crystal; symmetry; method; electron occupation of the 2p subshell per oxygen atom; occupied O 2p band center relative to the valence band maximum [eV]
Ta6O13(TeO3)2; P6_3/m; r²SCAN+rVV10; 4.9; -2.64